{"formula": "CoTiNb2O8", "sg": "C2", "xc": "r2SCAN+U", "unit cell volume (Z = 2) [Å³]": 269.0}
{"formula": "MnIr2Ga", "sg": "P4/mmm", "xc": "DFT-PBEsol", "unit cell volume [Å³]": 54.27, "number of atoms in the cell": 4}
{"formula": "PtTe", "sg": "R3m, #160", "xc": "OFR2", "unit cell volume (hexagonal axes) [Å³]": 399.7, "number of formula units Z": 9}
{"formula": "NaLiO", "sg": "F-43m, #216", "xc": "SOGGA", "unit cell volume [Å³]": 136.8, "number of formula units Z": 4}
{"formula": "HfTiCN", "sg": "P3m1", "xc": "vdW-DF-cx", "unit cell volume [Å³]": 43.84, "number of formula units Z": 1}
{"formula": "CsNdCdTe3", "sg": "Cmcm, #63", "xc": "r2SCAN+rVV10", "unit cell volume (24 atoms) [Å³]": 919.9}
{"formula": "NbO2", "sg": "C2/m, #12", "xc": "DFT-PBEsol", "unit cell volume (24 atoms) [Å³]": 319.8, "volume per atom [Å³]": 13.33}
{"formula": "Sr3Cu2Sn2", "sg": "Immm, #71", "xc": "DFT-PBEsol", "unit cell volume [Å³]": 403.5, "number of atoms in the cell": 14, "volume per atom [Å³]": 28.82}